Simulation summary

Sc₃Ru₃BP₂ [P-62m, no. 189] / r²SCAN / nearest-neighbour bond length d(Ru–B) 2.31 Å / nearest-neighbour bond length d(Ru–P) 2.56 Å / nearest-neighbour bond length d(Sc–B) 2.58 Å